Computed values

monoclinic Sc-Rh-In compound Sc4Rh2In5 (P2/m, monoclinic) was studied in r²SCAN, where its hyperbolic bandwidth equals 0.00 eV and its avg. Im ε_inter for λ from 800 to 2500 nm equals 43. Within r²SCAN, orthorhombic aluminum tin oxide Al2SnO4 (Ama2, orthorhombic) is found to have a volume of 14.1 A^3/atom. Within r²SCAN, CuNb(PO4)2 (P21/m) (at 300 K) is found to have a phononic part of the thermal conductivity of 3.5 W/m-K, a lattice contribution to thermal conductivity in the isotopically pure limit of 3.5 W/m-K, a phonon thermal conductivity κ_ph in grains of size 100 nm of 2.6 W/m-K, a thermal diffusivity of the lattice of 1.6 mm²/s, a heat capacity at constant volume (C_v) of 2.20 MJ/(m³ K) and a mode-heat-capacity-weighted average anharmonic linewidth as a percentage of frequency of 2.1. monoclinic K2W2O7 (potassium ditungstate) (P21/c, monoclinic) was studied in HSE06, on the structure from r2SCAN, where its optical dielectric constant ε_∞ calculated with HSE06 equals 3.60. orthorhombic Cu-Au-Al compound CuAuAl2 (Pmm2, orthorhombic) was studied in r²SCAN, where its calculated E_g (with SOC) equals 0.00 eV. The (11-20) surface of Y3Mg3Ir2Pd (P-62m) (ending in 2 Mg over Ir2Pd) was studied in r²SCAN, where its electron work function equals 3.59 eV. Within r²SCAN, rhombohedral indium gallium aluminum antimonide In5GaAlSb7 (R3m, rhombohedral) is found to have an average DOS within approximately ±0.4 eV of the Fermi level of 0.531 states/eV per atom. monoclinic CaWO4 (calcium tungstate) (P2/c, monoclinic) (at 600 kelvin) was studied in r²SCAN, where its percentage ratio of third-order to harmonic forces under classical thermal sampling equals 20, its percentage contribution of four-phonon processes to the scattering of heat-carrying phonons equals 21 and its wave-like tunneling share of κ_L in percent equals 29. La4CoPd (C2/c) was studied in r²SCAN, where its volume equals 28.6 A^3/atom. Within WC, α-silver gallium oxide (R-3m, rhombohedral) is found to have an electron band mass of 0.31 m0. Within r²SCAN, BaAg6As2 (P4/mmm) is found to have an absolute value of eQV_zz/h at the arsenic nucleus of 149 MHz and a position of the highest-frequency peak in the arsenic NQR spectrum of 74.3 MHz. Within r²SCAN, orthorhombic Ba-Mg-Au compound Ba2MgAu (Amm2, orthorhombic) is found to have a CIE L* of 80, an a* coordinate in CIELAB color space of 6, a b* value of 11 and a C*_ab of 13. trigonal cobalt copper tungsten phosphide CoCuW2P4 (P-3m1, trigonal) was studied in GGA-PBEsol, where its volume equals 13.5 A^3/atom. Within r²SCAN, tetragonal lanthanum rhodium phosphide LaRh2P2 (P4/nmm, tetragonal) is found to have a ħω_p,a of 3.7 eV and a plasma energy along the c axis of 2.1 eV. Within r2SCAN+rVV10, orthorhombic calcium tin sulfide Ca2Sn2S5 (Cmc21, orthorhombic) (remark: has imaginary modes; without LO-TO splitting) is found to have a highest phonon wavenumber at q = 0 (without LO–TO splitting) of 400 cm-1. LiY6Al5 (Cmmm) was studied in r²SCAN, where its interband contribution to ε_2 at 0.5 eV equals 27, its interband contribution to ε_2 at 0.75 eV equals 12, its interband contribution to ε_2 at 1 eV equals 14, its interband contribution to ε_2 at 1.25 eV equals 22, its interband contribution to ε_2 at 1.5 eV equals 32 and its interband contribution to ε_2 at 2 eV equals 27.